r2SCAN predicts that K3 S8 Sc3 Sn1 [R-3m] has a 1D u_rms(K) at 0 K of 0.062 angstrom, a 1D u_rms(Sc) at 0 K of 0.048 angstrom, a 1D u_rms(Sn) at 0 K of 0.039 angstrom and a 1D u_rms(S) at 0 K of 0.052 angstrom.
r2SCAN gives H1 N2 P1 [P212121] a 1D u_rms(P) at 0 K of 0.039 angstrom, a 1D u_rms(N) at 0 K of 0.054 angstrom and a 1D u_rms(H) at 0 K of 0.141 angstrom.
r²SCAN+rVV10 gives vacancy-ordered double perovskite Cs2PdI6 a 1D u_rms(Cs) at 0 K of 0.052 angstrom, a 1D u_rms(Pd) at 0 K of 0.039 angstrom and a 1D u_rms(I) at 0 K of 0.050 angstrom.
r2SCAN gives L12 Fe3Ga [Pm-3m] a 1D u_rms(Fe) at 0 K of 0.040 angstrom and a 1D u_rms(Ga) at 0 K of 0.038 angstrom.
r²SCAN+U gives Fe4 Mn1 O8 Zn1 [F-43m] a 1D u_rms(Zn) at 0 K of 0.041 angstrom, a 1D u_rms(Mn) at 0 K of 0.041 angstrom, a 1D u_rms(Fe) at 0 K of 0.039 angstrom and a 1D u_rms(O) at 0 K of 0.053 angstrom.
r2SCAN predicts that NbRhSn half-Heusler has a 1D u_rms(Nb) at 0 K of 0.033 angstrom, a 1D u_rms(Rh) at 0 K of 0.032 angstrom and a 1D u_rms(Sn) at 0 K of 0.033 angstrom.
r2SCAN predicts that Bi3 Cu1 S6 Sr1 [Pmc21] has a 1D u_rms(Sr) at 0 K of 0.045 angstrom, a 1D u_rms(Bi) at 0 K of 0.039 angstrom, a 1D u_rms(Cu) at 0 K of 0.056 angstrom and a 1D u_rms(S) at 0 K of 0.054 angstrom.
r²SCAN+rVV10 gives As2 B1 K3 [C2/c] a 1D u_rms(K) at 0 K of 0.070 angstrom, a 1D u_rms(B) at 0 K of 0.068 angstrom and a 1D u_rms(As) at 0 K of 0.055 angstrom.
r²SCAN+U predicts that Cl2 Fe2 O5 Sr3 [I4/mmm] has a 1D u_rms(Sr) at 0 K of 0.043 angstrom, a 1D u_rms(Fe) at 0 K of 0.038 angstrom, a 1D u_rms(O) at 0 K of 0.061 angstrom and a 1D u_rms(Cl) at 0 K of 0.056 angstrom.
r2SCAN gives Ba1 Ge1 O4 Sr1 [P212121] a 1D u_rms(Ba) at 0 K of 0.039 angstrom, a 1D u_rms(Sr) at 0 K of 0.040 angstrom, a 1D u_rms(Ge) at 0 K of 0.036 angstrom and a 1D u_rms(O) at 0 K of 0.066 angstrom.
r2SCAN predicts that Tm2O2(CN2) [P-3m1] has a 1D u_rms(Tm) at 0 K of 0.029 angstrom, a 1D u_rms(C) at 0 K of 0.056 angstrom, a 1D u_rms(O) at 0 K of 0.051 angstrom and a 1D u_rms(N) at 0 K of 0.063 angstrom.
r2SCAN gives B2 La1 Li1 O6 Rb2 [P21/c] a 1D u_rms(Rb) at 0 K of 0.052 angstrom, a 1D u_rms(Li) at 0 K of 0.078 angstrom, a 1D u_rms(La) at 0 K of 0.034 angstrom, a 1D u_rms(B) at 0 K of 0.056 angstrom and a 1D u_rms(O) at 0 K of 0.066 angstrom.
r2SCAN gives Cl1 N1 Sr2 [R-3m] a 1D u_rms(Sr) at 0 K of 0.041 angstrom, a 1D u_rms(N) at 0 K of 0.064 angstrom and a 1D u_rms(Cl) at 0 K of 0.060 angstrom.
r2SCAN predicts that Ba3 Ca1 Ir2 O9 [P-3m1] has a 1D u_rms(Ba) at 0 K of 0.037 angstrom, a 1D u_rms(Ca) at 0 K of 0.042 angstrom, a 1D u_rms(Ir) at 0 K of 0.025 angstrom and a 1D u_rms(O) at 0 K of 0.060 angstrom.
r2SCAN gives Ca5Ir3O12 [P-62m] a 1D u_rms(Ca) at 0 K of 0.046 angstrom, a 1D u_rms(Ir) at 0 K of 0.026 angstrom and a 1D u_rms(O) at 0 K of 0.053 angstrom.